PET-OMat-S (machine-learned potential) gives MgK2SiTeSe3 [Cm] (remark: without LO-TO splitting) a top zone-centre optical mode of 393 1/cm.

MACE-MPA-0+D3(BJ) (machine-learned potential) gives Mg2BrI3 [Pm, monoclinic] (uniaxially strained by +3% along [010], zero transverse strain) (remark: without LO-TO splitting) a top zone-centre optical mode of 269 1/cm.